Calculations on monoclinic Cr3Li5O8 (C2) with r2SCAN yield a formation energy of -2.3 eV atom⁻¹.